Computed values

## Cu4Sn2S2Te3Se (space group P1)
r2SCAN results
Γ-point frequency of the computational cell's topmost phonon branch: 278.3 cm⁻¹
ΔH_mix relative to Cu2SnSSe2 (Cmc21) and Cu2SnSTe2 (Cmc21): 5.686 meV/atom

## Nb3Ag2 (space group Fmmm)
PET-OMat-S (machine-learned potential) results
Γ-point frequency of the computational cell's topmost phonon branch: 237.3 cm⁻¹

## Ba3Br2Cl4 (space group Amm2)
r2SCAN+D3(BJ)-ATM results
Γ-point frequency of the computational cell's topmost phonon branch: 205.1 cm⁻¹
ΔH_mix relative to BaBr2 (P-62m) and BaCl2 (P-62m): 37.67 meV/atom

## CsK2InCl6 (space group R-3)
r2SCAN results
Γ-point frequency of the computational cell's topmost phonon branch: 269.8 cm⁻¹
ΔH_mix relative to K3InCl6 (R-3) and Cs3InCl6 (R-3): 16.80 meV/atom

## Cd6Te3S2Se (space group Cm)
PBEsol results
Γ-point frequency of the computational cell's topmost phonon branch: 262.6 cm⁻¹
ΔH_mix relative to Cd6S5Se (P31m) and Cd6Te5Se (P31m): 16.13 meV/atom

## Cu2InGaSe4 (space group I-42m)
PBEsol results
Γ-point frequency of the computational cell's topmost phonon branch: 249.1 cm⁻¹

## BaCaH2N2 (space group I4_1md)
PET-OMAD-S (machine-learned potential) results
Γ-point frequency of the computational cell's topmost phonon branch: 3240 cm⁻¹

## VMoCu2Al2 (space group P4mm)
PET-MAD-S 1.6 (machine-learned potential) results
Γ-point frequency of the computational cell's topmost phonon branch: 334.2 cm⁻¹
ΔH_mix relative to VCuAl (P4/nmm) and MoCuAl (P4/nmm): -11.60 meV/atom

## ScInAlGaN4 (space group Cm)
PET-OMat-S (machine-learned potential) results
Γ-point frequency of the computational cell's topmost phonon branch: 634.4 cm⁻¹

## Ga2Te2S3 (space group C2/m)
r2SCAN+D3(BJ) results
Γ-point frequency of the computational cell's topmost phonon branch: 335.4 cm⁻¹

## LuScS2Cl2 (space group Pmm2)
PET-OMAD-S+D3(BJ) (machine-learned potential) results
Γ-point frequency of the computational cell's topmost phonon branch: 332.0 cm⁻¹

## SrCa3Te4 (space group Cmmm)
r2SCAN+D3(BJ)-ATM results
Γ-point frequency of the computational cell's topmost phonon branch: 213.8 cm⁻¹

## In4SiGe3O14 (space group R-3m)
r2SCAN+D3(BJ)-ATM results
Γ-point frequency of the computational cell's topmost phonon branch: 857.7 cm⁻¹

## MoS3 (space group P4/ncc)
rev-vdW-DF2 results
Γ-point frequency of the computational cell's topmost phonon branch: 546.0 cm⁻¹

## RbKCu2O2 (space group Amm2)
HSE06 results
Γ-point frequency of the computational cell's topmost phonon branch: 619.7 cm⁻¹
ΔH_mix relative to KCuO (Cmcm) and RbCuO (Cmcm): 5.635 meV/atom

## LuSF (space group Cmcm)
PBEsol results
Γ-point frequency of the computational cell's topmost phonon branch: 417.0 cm⁻¹

## BaSrZn4O6 (space group C2/m)
r2SCAN results
Γ-point frequency of the computational cell's topmost phonon branch: 577.5 cm⁻¹
ΔH_mix relative to SrZn2O3 (Immm) and BaZn2O3 (Immm): 9.764 meV/atom